DFT results

Within DFT-r2SCAN, HfTaB2 (P4/mmm) is found to have a unit-cell volume (Z = 1) of 51.60 Å³. Within DFT-HSE06, MoCu3 (Pmmn) is found to have a unit-cell volume of 101.9 Å³ and a number of atoms in the cell of 8. Within DFT-r2SCAN, TaRu2In (Fm-3m) is found to have a unit cell volume (Z = 4) of 253.5 Å³ and a volume per atom of 15.85 Å³. Y3PdZn3Si2 (P-62m) was studied in DFT-PBEsol, where its cell volume equals 167.2 Å³ and its number of formula units Z equals 1. Within SevenNet-0 (machine-learned potential), PbSnO2Se (I4mm) is found to have a unit cell volume (Z = 2) of 179.9 Å³. Within HSE06+D3, HfTiS6 (Pm) is found to have a unit cell volume of 147.8 Å³ and a number of atoms in the cell of 8. Ir4Mg3In5 (P-43m) was studied in r2SCAN+rVV10, where its volume of the conventional unit cell (Z = 1) equals 246.0 Å³ and its volume per atom equals 20.50 Å³. Bi2O3 (R3) was studied in DFT-r2SCAN, where its cell volume (hexagonal axes, Z = 9) equals 1016 Å³ and its volume per atom equals 22.58 Å³. V5Cr3 (P4/mmm) was studied in DFT-r2SCAN, where its unit cell volume equals 101.0 Å³ and its number of atoms in the cell equals 8. Na3Bi2MnS6 (C2/m) was studied in DFT-r2SCAN, where its unit cell volume (Z = 2) equals 533.5 Å³. Within DFT-r2SCAN, Fe2Al (I4/mmm) (remark: doubtful: it relaxed to a cell whose proportions differ from the given one's by over 8%) is found to have a cell volume V of 74.41 Å³, a number of atoms in the cell of 6 and a volume per atom of 12.40 Å³. ZrAgInSn (Pmmm) was studied in DFT-r2SCAN, where its unit cell volume equals 83.87 Å³ and its number of atoms in the cell equals 4.